Simulation summary

Q: What does r²SCAN give for 2H delafossite CuAlO2?
A: The α_V/3 at 300 K (r2SCAN, full QHA) is 6.6 10⁻⁶/K, the r²SCAN fraction of the positive part of CTE(300 K) compensated by modes with γ_i < 0 is 0.00 % and the ratio of lattice thermal conductivity to coefficient of linear thermal expansion at 300 K (r2SCAN) is 9.98 MW/m.
When CuAlO2 (delafossite, R-3m) is measured, the linear thermal expansion coefficient is 11 10⁻⁶/K (along a).

Q: What does r²SCAN give for Mg1 O3 V1 (No. 63)?
A: The α_V/3 at 300 K (r2SCAN, full QHA) is 1.5 10⁻⁶/K, the r²SCAN fraction of the positive part of CTE(300 K) compensated by modes with γ_i < 0 is 71 %, the minimum eigenvalue of the thermal expansion tensor at T = 300 K calculated with r2SCAN is -3.3 10⁻⁶/K and the largest principal thermal expansion coefficient at 300 K calculated with r2SCAN is 4.5 10⁻⁶/K.